BiMnO3 (space group Pnma) | r2SCAN | unit-cell volume 241.6 Å³ | number of atoms in the cell 20